First-principles data

Formula & Theory & Remark & Harmonic Allen-Feldman heat conductivity at 300 K [W m-1 K-1] & Thermal diffusivity α at 300 K [mm²/s] \\
\hline
amorphous Zn54Ge30Mg9Ga7 oxide & r2SCAN+rVV10 & a learned potential made the glass; this method failed its lab check; its conductivities tend to be low & 0.761 & 0.297 \\
C:H glass (65 at.% C and 35 at.% H, mass density 1.858 g cm⁻³) & r2SCAN+rVV10 & a learned potential made the glass; this method failed its lab check; its conductivities tend to be low & 1.05 & 0.596 \\
Si23Y9.6Al2.8O64.6 glass & r2SCAN+rVV10 & a learned potential made the glass; this method failed its lab check; its conductivities tend to be low & 0.749 & 0.382 \\
amorphous Al54La31Si15 oxide & r2SCAN+rVV10 & a learned potential made the glass; this method failed its lab check; its conductivities tend to be low & 0.814 & 0.380 \\
AsSbTe glass (atomic ratio As:Sb:Te = 20:38:42) & r2SCAN+rVV10 & a learned potential made the glass; this method failed its lab check; its conductivities tend to be low & 0.153 & 0.125 \\
Si27.5Mg8.7O63.8 glass & r2SCAN+rVV10 & a learned potential made the glass; this method failed its lab check; its conductivities tend to be low & 0.941 & 0.516 \\
amorphous Al0.37Ta0.35Hf0.28Ox & r2SCAN+rVV10 & a learned potential made the glass; this method failed its lab check; its conductivities tend to be low & 0.777 & 0.329 \\
Ga22.8In17.2O60 glass & r2SCAN+rVV10 & a learned potential made the glass; this method failed its lab check; its conductivities tend to be low & 0.826 & 0.324 \\
InSbTe glass (atomic ratio In:Sb:Te = 14:10:76) & r2SCAN+rVV10 & a learned potential made the glass; this method failed its lab check; its conductivities tend to be low & 0.139 & 0.122 \\
Si25.8Ba6Ge3.5O64.7 glass & r2SCAN+rVV10 & a learned potential made the glass; this method failed its lab check; its conductivities tend to be low & 0.688 & 0.395 \\
Al–Hf–O–N glass (20.8 at.% Al, 20.8 at.% Hf, 29.2 at.% O and 29.2 at.% N) & r2SCAN+rVV10 & a learned potential made the glass; this method failed its lab check; its conductivities tend to be low & 0.747 & 0.319 \\
GeSbSe glass (atomic ratio Ge:Sb:Se = 25:18:57) & r2SCAN+rVV10 & a learned potential made the glass; this method failed its lab check; its conductivities tend to be low & 0.164 & 0.121 \\